First-principles data

r2SCAN with spin–orbit coupling gives LiBaLaS3 (#62) a r2SCAN gap with the coupling of 2.20 eV.
HSE06 hybrid DFT predicts that the (0001) surface of akimotoite (MgSiO3) (#148) (outermost layer Mg, subsurface 3 O, from the bulk band edges) has a surface ionization energy of 5.99 eV.
r2SCAN meta-GGA predicts that Sr3Rh7Si2 (#166) has an elastic constant (C11) of 185 GPa, an elastic constant (C12) of 71.6 GPa, an elastic constant (C13) of 83.2 GPa, an elastic constant (C33) of 214 GPa, an elastic constant (C44) of 41.0 GPa and an elastic constant (C14) of 9.9 GPa.
r2SCAN meta-GGA gives TlAg2AsS4 (#23) an electron density of states mass of 2.7 m_e, an effective density of conduction states at 300 K of 1.1e+20 per cm³, a distance to the next conduction band of 1.32 eV, a hole mass of 0.50 m_e, a hole density of states mass of 0.49 m_e and an effective density of valence states at 300 K of 8.7e+18 per cm³.
r2SCAN with HSE06 band edges gives a Li dopant on a Zn site in Mg2ZnO3 (#36) (remark: further charges may be stable) an emission width at 300 K (electron capture at charge 0) of 0.63 eV.
r2SCAN with spin–orbit coupling gives n-type conduction in SrO3 (#41) a highest power factor over relaxation time (with a coefficient of at least 100 microvolt per K, 600 K) of 15 ×10¹⁰ W/(m K² s).
r2SCAN meta-GGA predicts that La2ZnTi2O8 (#115) (temperature: 600 K) has a lattice thermal conductivity of 3.5 W/(m K), an isotopically pure lattice thermal conductivity of 3.5 W/(m K), a lattice thermal conductivity in 100 nm grains of 2.8 W/(m K), a lattice thermal diffusivity of 1.2 mm²/s, an isochoric heat capacity of 2.91 MJ/(m³ K) and a heat capacity weighted anharmonic linewidth percent of frequency of 6.0.
SevenNet-l3i5 (machine-learned potential) predicts that a Ca dopant on a Ba site in NiAs-type BaO (#194) (1 of 18 replaced) has a substitution energy of -0.12 eV.
PET-MAD-S 1.6 (machine-learned potential) gives Si3GeC6 (Cm) (-0.75% biaxial strain in the (100) plane) a lowest optical phonon at the zone centre (negative if imaginary) of 183.5 cm⁻¹.
r2SCAN with HSE06 band edges gives a P dopant on a S site in SrS3 (#113) (crystallographic site 2c, frac. coords. [0, 0.5, 0.19]) (remark: further charges may be stable) an emission width at 300 K (electron capture at charge 0) of 0.41 eV.
r2SCAN meta-GGA gives La5Pt4AuAl15 (#107) a mean Bader basin volume (La) of 22.5 Å³, a mean Bader basin volume (Pt) of 36.2 Å³, a mean Bader basin volume (Au) of 35.5 Å³ and a mean Bader basin volume (Al) of 14.6 Å³.
r2SCAN+rVV10 gives Y6ScInN8 (#10) an electron effective mass of 0.27 electron masses.